Computed values

With GGA-PBEsol, we obtain for Sc2AlN3 (I4/mmm) (+3% uniaxial strain along [001]) a lattice constant a of 3.073 Å, a lattice parameter c of 13.35 Å, a volumetric mass density of 4.186 g/cm³, a mean nearest-neighbour distance of 2.149 Å, a minimum distance from Sc to its nearest neighbors of 2.163 Å and a first-shell Sc bond distance (max.) of 2.377 Å.